r2SCAN shifted to the HSE06 gap run on BaGeOF4 [Pbcm, orthorhombic] finished: refractive index n_a at 589 nm = 1.58, refractive index n_b at 589 nm = 1.59, n_c(589 nm) = 1.60
r2SCAN meta-GGA run on Sr5Ag5Zn2 [C2/m] finished: bulk modulus = 34 GPa
r2SCAN meta-GGA run on TaNb5C6 [C2/m, monoclinic] finished: bulk modulus = 316 GPa
r2SCAN meta-GGA run on Fe3AuAl4 [P4/mmm] finished: mean-field ordering temperature = 1050 K